formula  symmetry  method  reflectance (450 nm) [%]  reflectance (550 nm) [%]  reflectance (633 nm) [%]  reflectance (650 nm) [%]
Ba₂Zn₃Ga₅  Ibam  r²SCAN  55  55  55  55
Rh₃PdSb₂  Pmc2₁  r²SCAN  48  52  55  56